DFT results

r²SCAN predicts that K$_2$SiO$_2$(NH$_2$)$_2$ (space group P2$_1$/c) has a √⟨u²⟩ per Cartesian component for K at 0 K of 0.062 Å, a √⟨u²⟩ per Cartesian component for Si at 0 K of 0.049 Å, a √⟨u²⟩ per Cartesian component for O at 0 K of 0.070 Å, a √⟨u²⟩ per Cartesian component for N at 0 K of 0.070 Å and a √⟨u²⟩ per Cartesian component for H at 0 K of 0.140 Å.
r²SCAN predicts that AgBi$_2$SbO$_6$ (space group R3) has a strongest infrared line wavenumber of 144 cm⁻¹, an intensity of the strongest IR band of 1573 km/mol, a sum of IR intensities of 9037 km/mol and a highest polar longitudinal optical phonon frequency of 625 cm⁻¹.